First-principles data

HSE06 predicts that an Ir6NiGa5(001) slab [Immm] (19.1 Å film) (remark: doubtful: it includes the strain energy of another functional's geometry) has a specific surface energy of 1.7 J m⁻².
r2SCAN predicts that diruthenium phosphide (Ru2P) [Pnma] has a density of states at the Fermi level of 0.67 per eV per atom.
r²SCAN + SOC predicts that mobile electrons in tin(II) iodide (SnI2) [C2/m] has a 300 K Seebeck coefficient when doped to 1e+18 carriers per cubic centimeter of -403 μV K⁻¹, a 300 K Seebeck coefficient when doped to 1e+19 carriers per cubic centimeter of -215 μV K⁻¹, a 300 K Seebeck coefficient when doped to 1e+20 carriers per cubic centimeter of -100 μV K⁻¹ and a 300 K Seebeck coefficient when doped to 1e+21 carriers per cubic centimeter of -35 μV K⁻¹.
r2SCAN gives CuTaSe3 [Pnma] a DOS effective mass m_d* of the conduction band of 2.2 m₀, an effective conduction band density of states (300 K) of 8.2e+19 cm^-3, a splitting between the lowest and second-lowest conduction bands of 0.00 eV, a m_h* of 0.91 m₀, a hole DOS effective mass of 1.5 m₀ and a N_v at room temperature of 4.6e+19 cm^-3.